{"formula": "CoHfSi2", "sg": "Immm, No. 71", "xc": "r2SCAN", "⟨V_Bader⟩(Hf) [Å^3]": 13.0, "⟨V_Bader⟩(Co) [Å^3]": 12.2, "⟨V_Bader⟩(Si) [Å^3]": 14.8}
{"formula": "GeSnTe2", "sg": "Pm, No. 6", "case": "chlorine at an interstitial site", "xc": "a hydrogen-like model (on r2SCAN+rVV10's band mass)", "remark": "a hydrogen-like estimate", "acceptor level above the VBM [eV]": 0.00, "deepest defect level measured from the nearest band edge [eV]": 0.00}
{"formula": "KCdAsO4", "sg": "R-3", "xc": "r2SCAN", "⟨V_Bader⟩(K) [Å^3]": 20.8, "⟨V_Bader⟩(Cd) [Å^3]": 13.8, "⟨V_Bader⟩(As) [Å^3]": 8.0, "⟨V_Bader⟩(O) [Å^3]": 16.4}
{"formula": "AgSb2Se3Te", "sg": "R-3m, No. 166", "xc": "r2SCAN+rVV10", "intensity reflection coefficient at 450 nm [%]": 50, "intensity reflection coefficient at 550 nm [%]": 46, "intensity reflection coefficient at 633 nm [%]": 45, "intensity reflection coefficient at 650 nm [%]": 44}
{"formula": "Li2HgBr4", "sg": "I-4", "xc": "r2SCAN+SOC", "ΔEf [eV/atom]": -1.32}
{"formula": "Cs2Pt3S4", "sg": "Fmmm", "xc": "r2SCAN+rVV10", "electron m* (∥ a) [m_e]": 0.67, "electron m* (∥ b) [m_e]": 2.1, "me*[001] [m_e]": 2.4}
{"formula": "S12Sb5Ta2", "sg": "C2/m, No. 12", "xc": "r2SCAN+rVV10", "shear modulus G [GPa]": 11.9, "Young's modulus of elasticity [GPa]": 31.5, "transverse contraction ratio": 0.32, "crystallographic density Dx [g/cm3]": 5.03}
{"formula": "Mn6N", "sg": "P-31m, No. 162", "xc": "TM", "density of states within about 0.2 eV of the Fermi energy [states/eV per atom]": 1.081}
{"formula": "Cu2Ti", "sg": "Fd-3m, No. 227", "case": "tantalum substitutional on titanium, substituted fraction x = 1/8", "xc": "LDA", "remark": "doubtful: it includes the strain energy of another functional's geometry", "substitution energy [eV]": 0.46}
{"formula": "In3Zn2Sn", "sg": "P4/mmm", "xc": "PET-MAD-S 1.6 (machine-learned potential)", "remark": "without LO-TO splitting", "highest optical phonon frequency at Γ [cm^-1]": 130}
{"formula": "Sb4TeY5", "sg": "I4/m, No. 87", "xc": "r2SCAN+rVV10", "ΔEf [eV/atom]": -1.48}
{"formula": "BiNaO6Sn2", "sg": "C2/m, No. 12", "xc": "HSE06", "V/N [Å³ per atom]": 16.6}
{"formula": "InMg6Rh5", "sg": "Immm, No. 71", "xc": "r2SCAN", "spectral width of the hyperbolic regime [eV]": 0.00, "average interband ε₂ between 800 and 2500 nm": 39}
{"formula": "O2TeZn3", "sg": "Cmc21, No. 36", "xc": "PBEsol", "remark": "doubtful", "static relative permittivity": 17.1}
{"formula": "AgCoInMg", "sg": "P-42m, No. 111", "xc": "r2SCAN", "ΔEf [eV/atom]": -0.02}
{"formula": "Na2TiO2S", "sg": "C2/c", "xc": "r2SCAN+SOC", "hole-band spin splitting [meV]": 0.00, "spin-splitting parameter α of the valence band [eV Å]": 0.00, "energy separation of the spin-split conduction bands [meV]": 0.00, "k-linear conduction-band spin-splitting coefficient [eV Å]": 0.00}
{"formula": "O4Sr2Zr", "sg": "Pbam, No. 55", "case": "chlorine substitutional on oxygen, 4g site at (0.21, 0.05, 0)", "xc": "r2SCAN with HSE06 band edges", "remark": "further charges may be stable", "E_ZPL (hole capture, initial charge 0) [eV]": 4.51, "Franck–Condon shift for hole capture at charge 0 [eV]": 1.11, "average phonon energy for hole capture in charge state 0 [meV]": 56, "HR factor S, lower limit (h⁺ capture, charge state 0)": 19.9, "classical barrier for nonradiative hole capture in charge state 0 [eV]": 2.59, "luminescence band maximum for radiative capture of a hole by the defect with charge 0 [eV]": 3.40}
{"formula": "Ag2Al6Pd", "sg": "Immm, No. 71", "xc": "r2SCAN", "elastic tensor component C11 [GPa]": 155, "elastic tensor component C12 [GPa]": 83.5, "elastic tensor component C13 [GPa]": 65.1, "elastic tensor component C22 [GPa]": 131, "elastic tensor component C23 [GPa]": 85.5, "elastic tensor component C33 [GPa]": 152}
{"formula": "NbTaCr", "sg": "Imma", "xc": "HSE06", "ΔEf [eV/atom]": 0.37}
{"formula": "As4Ba3Ga2", "sg": "C2/c, No. 15", "xc": "r2SCAN+rVV10", "electron m* (∥ b) [m_e]": 0.29, "effective mass of electrons along the ab-plane normal [m_e]": 0.45, "electron m* (∥ a) [m_e]": 2.1}
{"formula": "CFeSr", "sg": "P4/nmm, No. 129", "xc": "r2SCAN+rVV10", "energy of exfoliation [meV/Å²]": 83.3, "energy per atom required to isolate a layer from the bulk [meV atom⁻¹]": 173, "monolayer density of states at the Fermi level [per eV per atom]": 0.84, "Φ_monolayer [eV]": 3.58, "geometric thickness of one layer (without vdW radii) [Å]": 5.05}
{"formula": "Au2Ba6PdRh", "sg": "R3, No. 146", "xc": "r2SCAN", "density of states at the Fermi energy including spin-orbit interaction [per eV per atom]": 0.68}
{"formula": "Al9Cu4La11", "sg": "Cmmm, No. 65", "xc": "r2SCAN", "resistivity × MFP, worst axis [×10⁻¹⁶ Ω m²]": 59.8}
{"formula": "ferroelectric lithium tantalate", "sg": "R3c, No. 161", "xc": "r2SCAN", "remark": "signs depend on the cell's orientation", "bare electronic contribution to r33 [pm/V]": 2.60, "bare electronic contribution to r51 [pm/V]": 0.46, "bare electronic contribution to r13 [pm/V]": 0.46, "bare electronic contribution to r22 [pm/V]": -0.08}